First-principles data

When MnTiO$_{4}$ (#65) is calculated with r2SCAN+U, the mean linear thermal expansion at 300 K in the full quasi-harmonic approximation by r2SCAN+U is 5.9 10⁻⁶/K, the share of the positive part of the expansion at 300 K that modes with a negative Grüneisen parameter cancel, by r2SCAN+U is 2 % and the ratio of the lattice thermal conductivity to the linear expansion at 300 K in r2SCAN+U is 4.19 MW/m.